{"compound": "Li5NBr2", "space_group": "Immm, no. 71", "method": "hybrid DFT (HSE06)", "unit cell volume (16 atoms) [Å³]": 274.0, "volume per atom [Å³]": 17.13}
{"compound": "WRu5", "space_group": "P-62m", "method": "DFT (PBEsol)", "volume of the unit cell (6 atoms) [Å³]": 82.21, "volume per atom [Å³]": 13.70}